Computed values

formula	symmetry	case	method	remark	result
orthorhombic ordered Hf3Al0.5In0.5P	No. 38	-	MS-B86bl	doubtful: it includes the strain energy of another functional's geometry	formation energy per atom -0.62 eV atom⁻¹
Cd2ZnS3	Imm2	-	HSE06	-	calculated Eg 2.37 eV
orthorhombic B2CrMn	No. 38	-	r2SCAN	-	resistivity × MFP, worst axis 26.0 ×10⁻¹⁶ Ω m²
monoclinic N6NpRb3Th2	No. 12	-	r2SCAN	-	energy above hull (E_hull) 67 meV per atom; cohesive energy 4.99 eV atom⁻¹; calculated density 7.47 g cm⁻³; E_form (SOC) -1.079 eV atom⁻¹
orthorhombic In2O5Si2	No. 72	-	r2SCAN	-	calculated density 3.96 g cm⁻³; decomposition energy ΔEd (compound minus competing phases) 147 meV per atom; cohesive energy 5.37 eV atom⁻¹
tetragonal GaNi14P	No. 123	-	r2SCAN	-	Ni 3d projected DOS at the Fermi level (states/eV per Ni atom) 1.24; Ga 4s projected DOS at the Fermi level (states/eV per Ga atom) 0.074; Ga 4p projected DOS at the Fermi level (states/eV per Ga atom) 0.19; P 3p projected DOS at the Fermi level (states/eV per P atom) 0.27
monoclinic F7MnYb	No. 4	-	r2SCAN+U	-	me* (DOS) 17 m_0; NC (300 K) 1.8e+21 cm^-3; energy of the next same-spin conduction band above the lowest conduction band 0.00 eV; exchange splitting between the conduction band minima of the two spin channels 2.07 eV; hole density-of-states effective mass 26 m_0; valence-band effective DOS at 300 K 3.3e+21 cm^-3
BaZnTi2O6	C2/c	-	HSE06	-	calculated Eg 4.88 eV
tetragonal CuO4Rh2	-	-	r2SCAN	-	magnetic moment per atom 0.14 μB per atom
tetragonal CHfN3Zr3(110) surface	No. 99	6.9 Å thick film	HISS	-	calculated Eg 0.00 eV
trigonal CeCsMo2O8	No. 164	-	HSE06	-	largest absolute integrated magnetization in any Ce atomic sphere 0.94 μB
rhombohedral Co2In2Ni	No. 160	-	PET-OMat-S (machine-learned potential)	-	mean atomic volume 14.9 Å³/atom
hexagonal ZnO (0001)A grown on orthorhombic Ag2GeS3 (010)	-	-	r2SCAN+rVV10	-	interfacial work of separation 1.30 J/m^2; minimum atom–atom distance between film and substrate 1.75 Å; interface dipole (ID) -0.498 eV
CuGeO3	P21/m	(100) surface	r2SCAN+U+rVV10	-	surface energy per unit area 0.29 J/m^2
Mg2La3Ag	C2/m	Hf substituting for La (next to 4 Ag, 6 La and 4 Mg), 1 in 12	HSE06	-	electronic DOS in a window of about ±0.4 eV centered on the Fermi energy 0.840 states/eV per atom
Cs3CrO4	C2	-	r2SCAN+U	-	me* (DOS) 9.2 m_0; NC (300 K) 7e+20 cm^-3; energy of the next same-spin conduction band above the lowest conduction band 1.17 eV; exchange splitting between the conduction band minima of the two spin channels 0.80 eV; valence-band hole effective mass 7.2 m_0; hole density-of-states effective mass 3.7 m_0
ErNiSi3	Cmmm	-	r2SCAN, harmonic	-	maximum phonon frequency (r2SCAN) 485 cm-1; softest cell-doubling zone-boundary phonon in r2SCAN (imaginary frequencies given as negative) 53 cm-1; band-edge frequency ratio f_upper/f_lower of the first phononic bandgap calculated with r2SCAN (1 if no gap exists) 1.03; harmonic ρc_v(298 K) from r2SCAN 2.27 MJ/(m³·K)
monoclinic Co3LiNa4O8	No. 12	-	r2SCAN+U	-	mean atomic volume 9.4 Å³/atom
monoclinic boron carbide	No. 8	As incorporated on the C sublattice, 2a position with (x, y, z) = (0.2, 0, 0.99)	r2SCAN with HSE06 band edges	-	(+1/−1) charge transition level above the VBM 3.18 eV; (+1/−1) charge transition level below the CBM 0.62 eV
MgRhZn2	I4/mmm	-	r2SCAN	-	plasma frequency 5.78 eV; square root of the mean-square Fermi velocity 7.26 ×10⁵ m/s; figure of merit ρ0λ 11.0 ×10⁻¹⁶ Ω m²; smallest intraband plasma frequency 5.56 eV; plasma frequency along the direction where it is highest 5.89 eV; best-axis ρλ 11.0 ×10⁻¹⁶ Ω m²
orthorhombic P2Ru3Ti	No. 26	-	r2SCAN	-	average QTAIM charge of Ti 1.52 e; average QTAIM charge of Ru -0.17 e; average QTAIM charge of P -0.51 e
rhombohedral Ag5F8Na3	No. 166	-	r2SCAN	-	mh* (ab plane) 1.5 m_0; hole eff. mass (c direction) 1.4 m_0
orthorhombic FeGaMn2	No. 44	-	r2SCAN	-	mean atomic volume 13.0 Å³/atom
cubic MoSi	No. 198	in the VSi lattice	TPSS	-	electronic DOS in a window of about ±0.2 eV centered on the Fermi energy 0.607 states/eV per atom